Q: What does DFT-PBE give for Pb<sub>4</sub>RhK in P4/nbm, tetragonal?
A: The calculated E<sub>gap</sub> is 0.00 eV.

Task: estimate the DD-r2SCANH with spin-orbit coupling result for HgLiCl<sub>3</sub> in I-4m2, tetragonal.
Answer: calculated E<sub>gap</sub> 4.27 eV

Q: What does DFT-HSE06 give for Al<sub>2</sub>GaP<sub>2</sub>Sb in P3m1, trigonal?
A: The calculated E<sub>gap</sub> is 0.72 eV.

Q: What does GW (G0W0@r2SCAN) give for 2H-tin disulfide (start: r²SCAN)?
A: The calculated E<sub>gap</sub> is 2.58 eV.
Experiment gives it a band gap of 2.2 eV (n-type).